Simulation summary

When Ga$_3$PAs$_2$ (#156) is calculated with AM05, the unit-cell volume (6 atoms) is 133.4 Å³.

When B$_5$PAs$_4$ (#160) is calculated with r²SCAN, the cell volume (hexagonal axes) is 398.6 Å³ and the number of atoms in the cell is 30.

When SrCaNb2O6 (P4mm) is calculated with SevenNet-l3i5 (machine-learned potential), the unit cell volume is 135.9 Å³, the number of formula units Z is 1 and the volume per atom is 13.59 Å³.

When LaIr2 (Fd-3m) is calculated with r2SCAN+rVV10, the cell volume V (Z = 8) is 451.7 Å³ and the volume per atom is 18.82 Å³.

When W$_2$MoO$_9$ (#65) is calculated with GGA-PBE, the volume of the conventional unit cell (24 atoms) is 363.9 Å³.

When Zr$_{11}$VO$_{24}$ (#25) is calculated with CHGNet 0.3.0+D3(BJ) (machine-learned potential), the volume of the conventional unit cell (36 atoms) is 409.6 Å³ and the volume per atom is 11.38 Å³.

We ran PET-OMat-S (machine-learned potential) on SnSiC (#164) and found that its conventional cell volume is 109.1 Å³ and its number of formula units Z is 2.

We ran r²SCAN on Dy$_2$RhAl$_4$Si$_2$ (#139) and found that its cell volume V (18 atoms) is 333.5 Å³ and its volume per atom is 18.53 Å³.